Simulation summary

Task: estimate the r2SCAN meta-GGA result for BaCo$_{4}$Sn$_{6}$ (space group I$\bar{4}$2m, No. 121).
Answer: resistivity × MFP, worst axis 41.0 ×10⁻¹⁶ Ω m² and spin polarization of the current 100 %

Q: What does r2SCAN meta-GGA give for Nb$_{2}$Ni$_{2}$Pt (space group P4/mbm, No. 127)?
A: The CIELAB lightness L* is 79, the CIE a* is -2, the color parameter b* is -4 and the colour coordinate C* (CIELAB) is 5.